{"formula": "Mn5 Pd1 Pt4", "sg": "C2/m", "xc": "DFT (r2SCAN)", "energy release (−ΔE) on reactive uptake of F2 [eV per molecule]": 7.78, "gravimetric F2 uptake in the first step [%]": 1.6}